Simulation summary

Compound	Symmetry	Method	Result
InGaO₃ II	-	optB86b-vdW	volume of the unit cell 117.5 Å³; number of formula units Z 2; volume per atom 11.75 Å³
RbHg	P63/mmc	r²SCAN	unit cell volume (Z = 2) 187.4 Å³